Q: What does optPBE-vdW give for C<sub>10</sub>H<sub>11</sub>NTe (P-1) (under 2 GPa) (remark: doubtful)?
A: The hole effective mass (harmonic mean over directions) is 1.830 m₀.

Q: What does vdW-DF3-opt1 give for C4H10F4PbS2 (P21/c) (remark: doubtful)?
A: The hole effective mass (harmonic mean over directions) is 8.395 m₀.

Task: estimate the GLLB-SC result for C<sub>16</sub>H<sub>24</sub>B<sub>2</sub>P<sub>2</sub> (P-1) (under 2 GPa).
Answer: hole effective mass (harmonic mean over directions) 1.763 m₀

Q: What does MS-B86bl give for Cs<sub>6</sub>H<sub>4</sub>IBr (C2/m) (remark: doubtful)?
A: The hole effective mass (harmonic mean over directions) is 1.630 m₀.

Q: What does LAK give for C2H10N2O5 (P21212) (remark: doubtful)?
A: The hole effective mass (harmonic mean over directions) is 4.427 m₀.

Q: What does BEEF-vdW give for HSbS<sub>2</sub> (C2/m) (remark: doubtful)?
A: The hole effective mass (harmonic mean over directions) is 1.166 m₀.

Task: estimate the GGA-PBEsol result for K<sub>2</sub>CaZnSTe<sub>2</sub> (Cm).
Answer: hole effective mass (harmonic mean over directions) 0.725 m₀, Hill shear modulus 9.73 GPa, aggregate Young's modulus Y (VRH) 25.17 GPa, VRH Poisson's ratio 0.293 and longitudinal wave velocity of the polycrystalline aggregate 3.106 km s⁻¹

Q: What does rev-vdW-DF2 give for TiPt<sub>2</sub>S<sub>3</sub>Se<sub>3</sub> (R3) (constrained to the TiSn<sub>2</sub>S<sub>3</sub>Se<sub>3</sub> lattice)?
A: The hole effective mass (harmonic mean over directions) is 1.296 m₀.

Q: What does GGA-PBEsol give for CsKC<sub>8</sub>N<sub>6</sub> (Cm) (remark: doubtful: two programs disagree under PBEsol)?
A: The hole effective mass (harmonic mean over directions) is 6.879 m₀.

Task: estimate the WC result for C<sub>4</sub>H<sub>7</sub>I<sub>2</sub>NS<sub>2</sub> (Cc).
Answer: hole effective mass (harmonic mean over directions) 3.823 m₀

Task: estimate the BLYP result for NaBaTiBiO₆ (#216) (ε_biax = -1% in the (001) plane) (remark: doubtful).
Answer: hole effective mass (harmonic mean over directions) 1.369 m₀

Task: estimate the PBEsol+SOC result for Li<sub>3</sub>TaSe<sub>4</sub> (P-43m) (remark: doubtful).
Answer: hole effective mass (harmonic mean over directions) 1.694 m₀

Q: What does rVV10 give for C<sub>22</sub>H<sub>12</sub>S<sub>2</sub> (P2<sub>1</sub>) (under 6 GPa)?
A: The hole effective mass (harmonic mean over directions) is 1.657 m₀.

Task: estimate the r2SCAN+rVV10 result for Ca<sub>2</sub>PN<sub>3</sub> (Cmc2<sub>1</sub>).
Answer: hole effective mass (harmonic mean over directions) 1.689 m₀ and median energy of optical transitions 8.190 eV

Task: estimate the GGA-PBEsol result for MgLa<sub>2</sub>HfO<sub>6</sub> (R3).
Answer: hole effective mass (harmonic mean over directions) 1.101 m₀, Hill shear modulus 58.34 GPa, aggregate Young's modulus Y (VRH) 149.3 GPa, C<sub>11</sub> 243.7 GPa and C<sub>12</sub> 143.7 GPa

Task: estimate the GGA-PBEsol result for SrPbZr3O8 (Cm) (remark: doubtful).
Answer: hole effective mass (harmonic mean over directions) 1.348 m₀

Q: What does TM give for SrSnZr2O6 (R3) (at 4 GPa) (remark: doubtful)?
A: The hole effective mass (harmonic mean over directions) is 2.918 m₀.

Task: estimate the AM05 result for CaB<sub>2</sub>C<sub>2</sub> (I4/mcm).
Answer: hole effective mass (harmonic mean over directions) 0.496 m₀

Task: estimate the GGA-PBEsol result for Ba3Sb2 (P-3m1) (remark: doubtful: the gap is so narrow that the bands may be inverted).
Answer: hole effective mass (harmonic mean over directions) 0.235 m₀

Task: estimate the LDA result for cadmium cyanamide (I-4m2).
Answer: hole effective mass (harmonic mean over directions) 0.853 m₀, C<sub>11</sub> 87.16 GPa, C<sub>12</sub> 30.68 GPa, C<sub>13</sub> 86.04 GPa and C<sub>33</sub> 232.8 GPa

Q: What does r²SCAN give for Nb<sub>2</sub>FePtSn<sub>2</sub> (I-42d)?
A: The hole effective mass (harmonic mean over directions) is 1.085 m₀.

Q: What does HSE give for alpha-NiMoO4 (C2/m) (+1.6% biaxial strain in the (100) plane) (remark: doubtful)?
A: The hole effective mass (harmonic mean over directions) is 1.825 m₀.

Q: What does r²SCAN give for Na<sub>2</sub>SnGeTe<sub>4</sub> (Fmm2) (remark: doubtful)?
A: The hole effective mass (harmonic mean over directions) is 0.609 m₀.

Q: What does GGA-PBEsol give for SnSi<sub>6</sub>C<sub>7</sub> (Imm2)?
A: The hole effective mass (harmonic mean over directions) is 0.623 m₀.